DFT-r2SCAN predicts that CaCoB14 (Imma) has a calculated band gap Eg of 0.2 eV.

DFT-HSE06 predicts that RuRh2Al3 (P4/mmm) (on the lattice of RuCo2Al3) has a calculated band gap Eg of 0.0 eV.

DFT-r2SCAN predicts that AuPTe (Cm) (+2.4% uniaxial strain along [010], other dimensions held) (remark: doubtful: it relaxed to a cell whose proportions differ from the given one's by over 8%) has a calculated band gap Eg of 0.0 eV.

GW (G₀W₀@r2SCAN) gives Pt2SnSe6 (C2/m) a calculated band gap Eg of 1.1 eV.